Task: estimate the HSE06 result for the (1 0 1) tetragonal CsHS surface [I4/m] (slab thickness = 12.0 Å).
Answer: VBM depth below vacuum 5.08 eV

Q: What does r2SCAN give for tetragonal Ga₂Ru₂LaB [P4/mmm]?
A: The abs(CQ) for Ru is 79.5 MHz, the frequency of the uppermost Ru NQR line is 23.8 MHz, the electric field gradient Vzz at Ga is -0.22 ×10²¹ V/m², the EFG asymmetry (Ga) is 0.00, the abs(CQ) for Ga is 0.892 MHz and the frequency of the uppermost Ga NQR line is 0.446 MHz.

Q: What does r2SCAN+rVV10 give for the (1 0 0) cubic BiTlK₂Se₃ surface [P2₁3]?
A: The surface energy γ is 0.33 J m-2.

Task: estimate the r2SCAN result for rhombohedral CuRh₂Ba [R3̄m].
Answer: position of the reflectivity dip 630 nm and minimum reflectance of the dip 51 %

Q: What does r2SCAN+rVV10 with HSE06 band edges give for V_Se in orthorhombic ordered W₀.₅Mo₀.₅Se₂ [Cmm2] (Wyck. 4e, frac. coords [0, 0.12, 0.33])?
A: The full width at half maximum of the emission band at 300 K for hole capture at charge -1 is 0.17 eV.

Task: estimate the r2SCAN+U result for monoclinic PtMnO₄ [P2₁/c].
Answer: cell volume per atom 10.0 Å³ per atom

Task: estimate the r2SCAN result for tetragonal Ag₂NiMg₃ [P4/mmm].
Answer: G 34.7 GPa, Young's modulus E 90.5 GPa, Poisson's ratio ν 0.30, D_calc 5.79 g cm⁻³, modulus of hydrostatic compression 76.6 GPa and universal elastic anisotropy (AU) 2.3

Task: estimate the r2SCAN result for ZnInGaO4 [R3m].
Answer: m*_DOS (electrons) 0.23 m₀, effective density of states at the conduction band edge at 300 K 2.7e+18 per cm³, CB1–CB2 separation 3.01 eV, mh 2.3 m₀, hole density-of-states effective mass 5.9 m₀ and effective DOS Nv (T = 300 K) 3.6e+20 per cm³